According to DFT (r2SCAN), Sr2Pd3O8 (C2/m) (at T = 600 K) has a median free path (heat carriers) of 31 nm, a median speed (heat carriers) of 2.8 km/s and a median lifetime (heat carriers) of 9.1 ps.

According to DFT (r2SCAN), Pt9Cu3B5 (P-62m) has a states at the Fermi level of 0.20 per eV per atom.

At the hybrid DFT (HSE06) level, ZnY2Pd3 (P4/mmm) ((001) in-plane biaxial strain of +1%) shows a calculated band gap of 0.0 eV.

At the DFT (r2SCAN) level, CrSn4 (Im-3m) (cell parameters taken from CrAl4) shows a density of states within about 0.2 eV of the Fermi level of 0.385 states/eV per atom, a spin polarisation near the Fermi level of 23.56 % and a largest spin moment on one atom of 1.875 μB.

According to DFT (r2SCAN), Ba3Ir2Zn7 (I4/mmm) has a volume of 26 Å³/atom.

According to r²SCAN+rVV10, Zn3BeS4 (R3m) has a mean linear thermal expansion at 300 K in the full quasi-harmonic approximation by r2SCAN of 7.1 10⁻⁶/K, a share of the positive part of the expansion at 300 K that modes with a negative Grüneisen parameter cancel, by r2SCAN of 11 % and an adiabatic warming under pressure at 300 K by r2SCAN with dispersion forces of 3.14 K/GPa.

At the DFT (r2SCAN) level, RhPdPt2 (P4/mmm) shows a sizes of spin moments (with spin-orbit coupling, Rh) of 0.64 μB, a sizes of spin moments (with spin-orbit coupling, Pd) of 0.37 μB, a sizes of spin moments (with spin-orbit coupling, Pt) of 0.26 μB and a net spin moment (with spin-orbit coupling) of 1.48 μB per formula unit.

At the r²SCAN+rVV10 and r²SCAN level, AgInGeTe4 (I-4) shows a largest longitudinal e of 0.16 C/m², a largest longitudinal d of 4.3 pC/N, a largest shear d of 8.5 pC/N, a size of hydrostatic d of 0.0 pC/N, a largest longitudinal g of 35.1 mV m/N and a largest thickness coupling k2 of 0.4 %.

According to DFT-PBEsol, Li6SbO5I (F-43m) has a lowest optical phonon at the zone centre (negative if imaginary) of 81.70 cm⁻¹, a mean electronic relative permittivity of 3.652, a long-wavelength refractive index (mean over directions) of 1.911 and a birefringence (extraordinary less ordinary index) of 0.000.

According to PET-MAD-S 1.6 (machine-learned potential), Hf4TaN4 (I4/m) (remark: without LO-TO splitting) has a top optical phonon of 548 cm-1.

At the hybrid DFT (HSE06) level, Sc2AlSi2 (C2/m) shows a density of states within about 0.4 eV of the Fermi level of 0.354 states/eV per atom.

At the rVV10 level, FeSnPb2O6 (R-3) (R-3 ordering, 100% unlike pairs) shows a net moment of 0.2 μB/atom.

According to DFT (r2SCAN), the (111) face of K2RuSnH6 (Fm-3m) (remark: may be polar) has a surface energy of 0.3 J/m2.

At the DFT (r2SCAN) level, YPd4Ge (Pmma) shows a plasma frequency of 3.33 eV, a rms Fermi velocity of 5.02 ×10⁵ m/s, a resistivity times mean free path of 23.4 ×10⁻¹⁶ Ω m², a lowest plasma frequency of 2.34 eV, a highest plasma frequency of 3.78 eV and a resistivity times mean free path along best axis of 17.4 ×10⁻¹⁶ Ω m².

At the PBEsol+DMFT level, TaVMo2Mn2Ge2 (P-4m2) ((2,2) superlattice) shows a largest lasting moment of a d shell in the paramagnet of 1.306 μB, a largest instantaneous moment of a d shell of 2.355 μB and a mass enhancement of the quasiparticles of 2.052.

At the r²SCAN+U+rVV10 level, Fe2(TeO3)Cl2 (P21/m) shows an electron mass within layers of 1.8 m_e, an electron density of states mass of 1.9 m_e, an effective density of conduction states at 300 K of 6.6e+19 per cm³, a distance to the next conduction band of its spin of 0.29 eV, a hole mass of 8.5 m_e and a hole mass within layers of 18 m_e.

At the DFT (r2SCAN) level, the Mössbauer hyperfine parameters of 119Sn in BiSnO2F (P21/m) shows an isomer shift against CaSnO3 or SnO2 (Sn) of 2.61 mm/s, a quadrupole splitting (Sn) of 1.79 mm/s, a field gradient Vzz (Sn) of -21.6 ×10²¹ V/m² and a field gradient's asymmetry (Sn) of 0.04.

According to hybrid DFT (HSE06), Tl3NbSe4 (I-43m) has a calculated least direct gap of 2.61 eV, a calculated band gap with spin-orbit coupling of 2.25 eV and a calculated least direct gap with spin-orbit coupling of 2.42 eV.

At the DFT-PBEsol level, the (100) face of Sc5SiSe4 (I4/m) (thickness t = 8.6 Å) shows a surface energy of 1.0 J/m2.

According to DFT (r2SCAN), YbPtGe (Pnma) has a plasma frequency of 3.01 eV, a rms Fermi velocity of 2.65 ×10⁵ m/s, a resistivity times mean free path of 15.8 ×10⁻¹⁶ Ω m², a lowest plasma frequency of 2.42 eV, a highest plasma frequency of 3.48 eV and a resistivity times mean free path along best axis of 11.7 ×10⁻¹⁶ Ω m².

At the DFT (r2SCAN) level, the (101) face of YCu4Al8 (I4/mmm) (terminated by a half-occupied layer of Al over Al and Cu2Al2) shows a work function of 4.3 eV.

According to PBEsol+D3(BJ), RbO2Cl (Cmcm) (under +5.4% shear between [001] and [100]) has an energy relative to the unstrained cell of 1.073 meV/atom and a shear stress of 0.336 GPa.

According to hybrid DFT (HSE06), Ti3AsSe3 (P63/m) has a sizes of the largest moments within atomic spheres (Ti) of 0.67 μB.

At the DFT (r2SCAN) level, LaCu2Al4Si (P4/nmm) (remark: metallic, and in good metals electrons carry most of the heat) shows a bulk over shear modulus of 1.37, a longitudinal sound speed of 6.41 km/s, a transverse sound speed of 3.90 km/s, a mean sound speed of 4.31 km/s, a Debye temperature of 494 K and a minimum lattice thermal conductivity of 1.2 W/(m K).

According to DFT (r2SCAN), ZnAl2SnN4 (Pc) has an electronic permittivity by r2SCAN of 5.20.

According to r²SCAN+rVV10, Tl3Nd2DyTe6 (C2/m) (remark: 4f levels left out) has an energy above hull of 2 meV/atom, a density of 7.19 g/cm³ and a formation energy with spin-orbit coupling of -1.208 eV/atom.

At the r²SCAN+U level, a substitutionally disordered alloy of V0.25Ga1.75O3 (R-3c) shows a mean sizes of spin moments in atomic spheres (V) of 1.52 μB.

According to r²SCAN and r²SCAN+rVV10, cadmium indium selenide (CdIn2Se4) (P-42m) (remark: signs depend on the cell's orientation) has an ions' part of the Pockels coefficient (r63) of -0.95 pm/V and an ions' part of the Pockels coefficient (r41) of -0.53 pm/V.

At the DD-RSH-CAM level, an interstitial H atom in ordered Hf0.5Ti0.5O2 (P-1) (remark: further charges may be stable) shows an emission width at 300 K (hole capture at charge 0) of 0.71 eV.

At the r²SCAN+rVV10 level, the ZrO2(100) (polar orthorhombic hafnia type)–Ti(0001) interface (remark: this method failed its lab check) shows a work of separation of 3.19 J/m², a work of adhesion (at most twice the metal's surface energy) of 3.19 J/m² and a contact angle of 71 degrees.

According to DFT (r2SCAN), K2AcAlSe4 (P2/m) has a mean distance from the Al site to its 6 nearest neighbours of 2.729 Å.

At the DFT (r2SCAN) level, Na2BaGdF8 (I-4m2) shows a volume of 15 Å³/atom.